Simulation summary

| formula | space group | system | theory | energy of formation [eV] |
|---|---|---|---|---|
| AuCaSi3Sr | Fmmm | neutral Ca_Sr, 24-atom cell, from the pure elements | DFT-PBEsol | 0.0 |
| ZrTiGe2O8 | Cm | neutral O vacancy (site 2 of 8), 36-atom cell, from the pure elements | DFT-HSE06 | 3.0 |
| Mg14SbSi | P-6m2 | neutral V_Mg (next to 12 Mg), 32-atom cell, from the pure elements | SevenNet-0 (machine-learned potential) | 0.6 |
| Ba4Hf3O10 | I4/mmm | neutral V_O, O-rich | DFT-r2SCAN | 6.8 |